Computed values

Ga2Si2O7 (C2/m); HSE06 hybrid DFT; theoretical smallest direct gap: 5.596 eV
monoclinic CuSbS<sub>2</sub> (C2/c); r2SCAN+rVV10; band centre from the valence band top (filled shells, S 3p): -3.17 eV
CoSi<sub>2</sub> in contact with InP(001); r2SCAN with HSE06 band edges (remark: this method failed a lab check: a barrier's change between two contacts on one III–V crystal; this method failed a lab check: a barrier's change between two nitrides or other such compounds on Si or Ge); electron barrier: 0.378 eV; hole barrier: 0.958 eV
cubic SnSSe(110) surface (F-43m), film 9.4 angstroms in thickness; HSE06 hybrid DFT; surface ionization energy: 6.1 eV